PET-MAD-S 1.6 (machine-learned potential) predicts that Y₃AgPd₈Bi₄ in I4/mmm has a heat of formation of -0.51 eV per atom. r2SCAN predicts that La₅C₂Cl₉ in P1̄ has a mean Bader basin volume V_Bader of La of 21.6 Å^3, a mean Bader basin volume V_Bader of C of 14.8 Å^3 and a mean Bader basin volume V_Bader of Cl of 28.9 Å^3. r2SCAN gives Zr₄Ni₃Pt in Pmm2 a n(Zr 4d) per atom summed over filled states of 3.1, an occupied Zr 4d band center relative to the Fermi level of -2.33 eV, a n(Ni 3d) per atom summed over filled states of 8.8, an occupied Ni 3d band center relative to the Fermi level of -2.31 eV, a n(Pt 5d) per atom summed over filled states of 8.8 and an occupied Pt 5d band center relative to the Fermi level of -4.42 eV. HSE06 gives a neutral Ge vacancy (next to 3 Co and 6 Mn) in MnCoGe in P31m (27 atoms/cell) a near-Fermi-level density of states (DOS, window half-width ≈ 0.4 eV) of 0.165 states/eV per atom, a spin polarization around the Fermi energy of 41.04 %, a total magnetic moment per cell of 44 Bohr magnetons and a highest spin magnetic moment among all atomic sites of 3.908 Bohr magnetons. r2SCAN+U predicts that WSb₃(PO₄)₆ in R3 has a 11 component of the elastic stiffness tensor in Voigt notation of 80.9 GPa, a 12 component of the elastic stiffness tensor in Voigt notation of 29.4 GPa, a 13 component of the elastic stiffness tensor in Voigt notation of 54.9 GPa, a 33 component of the elastic stiffness tensor in Voigt notation of 98.8 GPa, a 44 component of the elastic stiffness tensor in Voigt notation of 42.5 GPa and a 14 component of the elastic stiffness tensor in Voigt notation of -6.3 GPa. r2SCAN+rVV10 predicts that glassy Se₅₆Ge₂₂Sb₂₂ (remark: a learned potential made the glass) has a phonon heat capacity C_v(500 K) in the harmonic approximation of 0.282 J/g·K and a phonon heat capacity C_v(600 K) in the harmonic approximation of 0.283 J/g·K. r2SCAN gives NpAm₄O₁₀ in I4/mmm a mean Bader charge on neptunium atoms of 2.63 e, a mean Bader charge on americium atoms of 2.33 e and a mean Bader charge on oxygen atoms of -1.19 e. r2SCAN+rVV10 predicts that BaTm₂Te₄ in Pnma (remark: 4f levels left out) has a dE_g/dP of -72.5 meV/GPa, a calculated band gap volume deformation potential of 3.35 eV, a calculated logarithmic volume derivative of the minimum direct bandgap of 3.35 eV and an inverse volume compressibility of 46.3 GPa. r2SCAN+SOC predicts that SrLaAsTe in R3m (remark: The undoped crystal's own electrons and holes change the coefficient by 10 μV/K or more up to 10¹⁸ per cm³ at 900 K, and the second set's often at heavier doping and lower temperature too. Those values hang on the gap, and on giving electrons and holes the same relaxation time. r2SCAN usually makes a gap too narrow. HSE06 gives these bands a gap of 1.12 eV) has an intrinsic thermopower at 600 K of -249 μV/K and an intrinsic thermopower at 900 K of -220 μV/K. r2SCAN predicts that Ta₄Nb₃W in P4/mmm has a DOS at E_F with SOC of 1.22 per eV per atom and a cohesive energy including spin-orbit coupling of 7.11 eV per atom. HSE06+SOC predicts that WMoSe₃S in P6̄m2 has a Seebeck coefficient S_a of the undoped material at 600 K of -194 μV/K and a Seebeck coefficient S_a of the undoped material at 900 K of -159 μV/K. rVV10 gives RhAl₃ in Pm3̄n a heat of formation of -0.57 eV per atom. r2SCAN predicts that gamma-germanium nitride (under 5 GPa pressure) has an atomic volume of 9.7 Å³ per atom. r2SCAN gives CaAu₃Ge in P4/nmm an imaginary part of the dielectric constant due to interband transitions at 0.5 eV of 41, an imaginary part of the dielectric constant due to interband transitions at 0.75 eV of 41, an imaginary part of the dielectric constant due to interband transitions at 1 eV of 41, an imaginary part of the dielectric constant due to interband transitions at 1.25 eV of 28, an imaginary part of the dielectric constant due to interband transitions at 1.5 eV of 22 and an imaginary part of the dielectric constant due to interband transitions at 2 eV of 15. HSE06 predicts that a pair made of a Mo vacancy and Cl incorporated on the S sublattice in 2H-molybdenum disulfide (remark: another spin is within 0.1 eV) has a total magnetic moment in charge state -1 of 0 Bohr magnetons. r2SCAN with HSE06 band edges gives Na on K's site in K2MgH4 in I4/mmm (in equilibrium with the phases into which the crystal would decompose) a defect formation energy at the valence band maximum (q = +2) of -1.82 eV, a defect formation energy at the valence band maximum (q = 0) of 0.35 eV, a defect formation energy at the valence band maximum (q = -1) of 4.82 eV and a defect formation energy at the valence band maximum (q = -2) of 10.18 eV. r2SCAN predicts that CaTa₆Sn₆ in P6/mmm has a plasma frequency ω_p of 2.71 eV, a Fermi velocity v_F (rms) of 4.13 ×10⁵ m/s, a ρ·λ of 30.1 ×10⁻¹⁶ Ω m², a minimum unscreened plasma frequency of 1.92 eV, a maximum plasma frequency of 3.03 eV and a ρλ product along the best axis of 24.8 ×10⁻¹⁶ Ω m². HSE06 predicts that Cs4MgCdPb2 in C2/m has a calculated bandgap of 0.50 eV. HSE06 gives vanadium incorporated on the Nb sublattice (site 1 of 2) in niobium carbide (NbC) in P6₃/mmc (sublattice concentration 1/24) (remark: doubtful: it includes the strain energy of another functional's geometry) a substitution energy of 0.84 eV. r2SCAN gives Pd₃Pt₂Au in P4/mmm a lightness in the CIE L*a*b* color space of 87, a colour parameter a* of 1, a b* (CIELAB color) of 4 and a C* of 4. r2SCAN+D3(BJ) gives In₂Ga₂TeSe₅ in Cm a largest normal-mode wavenumber at the simulation cell's Brillouin-zone center of 275.7 cm-1 and an excess enthalpy over a mechanical mixture of Cmc21 InGaSe₃ and Cmc21 InGaTe₃ of 2.602 meV per atom. r2SCAN predicts that Li6CrF12 in R-3 has an electron density-of-states effective mass of 31 m0, an effective density of states at the conduction band edge at 300 K of 4.4e+21 cm⁻³, a gap to the next-higher conduction band of 0.00 eV, an effective mass of holes of 10 m0, a valence-band density-of-states effective mass of 7.0 m0 and a valence band effective density of states N_v at 300 K of 4.6e+20 cm⁻³. r2SCAN predicts that aluminum niobate (AlNbO₄) in Cmcm has a bulk elastic modulus of 106 GPa. MACE-MPA-0 (machine-learned potential) predicts that ordered In₀.₅Ga₀.₅S in P2₁/m (under biaxial strain of +2.4% in the (010) plane, other dimensions fixed) has a lowest optical-branch frequency at the BZ center (negative for an imaginary mode) of 22.67 cm-1. r2SCAN predicts that YCuZn2 in Cmcm has a plasma frequency ω_p of 4.44 eV, a Fermi velocity v_F (rms) of 5.20 ×10⁵ m/s, a ρ·λ of 13.9 ×10⁻¹⁶ Ω m², a minimum unscreened plasma frequency of 3.87 eV, a maximum plasma frequency of 5.02 eV and a ρλ product along the best axis of 11.2 ×10⁻¹⁶ Ω m². r2SCAN gives LaRhGa4Ge2 in P4/mmm a PDOS(E_F) of lanthanum 5d orbitals per eV per atom of La of 0.29, a PDOS(E_F) of lanthanum 4f orbitals per eV per atom of La of 0.17, a PDOS(E_F) of rhodium 4d orbitals per eV per atom of Rh of 0.13, a PDOS(E_F) of gallium 4s orbitals per eV per atom of Ga of 0.081, a PDOS(E_F) of gallium 4p orbitals per eV per atom of Ga of 0.22 and a PDOS(E_F) of germanium 4s orbitals per eV per atom of Ge of 0.032. r2SCAN+rVV10 predicts that protactinium(110) on lead selenide (111) has a shortest nearest-neighbor distance across the interface of 2.81 angstrom. RPBE predicts that tetragonal TiRh has a P-wave velocity of 5.44 km/s, a transverse sound velocity v_t of 2.41 km/s and a θ_Debye of 325 K. Measurements on TiRh (phase not stated) find a Debye temperature of 383 K (calorimetric). HSE06 predicts that N incorporated on the O sublattice in La₂W₂O₉ in P1̄ (Wyckoff site 2i, x = 0.49, y = 0.15, z = 0.72) (remark: further charges may be stable) has an ε(3+/2+) − E_v of 1.64 eV, an E_c − ε(3+/2+) of 2.85 eV, an ε(2+/+) − E_v of 1.70 eV, an E_c − ε(2+/+) of 2.79 eV, an ε(+/-) − E_v of 2.18 eV and an E_c − ε(+/-) of 2.30 eV. r2SCAN gives Sc₃CuZn in Cmcm a 11 component of the elastic stiffness tensor in Voigt notation of 131 GPa, a 12 component of the elastic stiffness tensor in Voigt notation of 56.5 GPa, a 22 component of the elastic stiffness tensor in Voigt notation of 116 GPa, a 23 component of the elastic stiffness tensor in Voigt notation of 57.9 GPa and a 33 component of the elastic stiffness tensor in Voigt notation of 124 GPa. r2SCAN predicts that YRu₂Al₂B in P4/mmm has a V_zz(Y) of -5.97 ×10²¹ V/m², an Y-site field-gradient asymmetry parameter of 0.00, a V_zz(Ru) of 5.63 ×10²¹ V/m², a Ru-site field-gradient asymmetry parameter of 0.97, a magnitude of the Ru quadrupole coupling constant of 62.7 MHz and a highest ν_NQR(Ru) of 16.7 MHz. r2SCAN gives 6H-SiC(0001̄) contacted by NbRh₃ an interfacial energy of 0.92 J/m^2.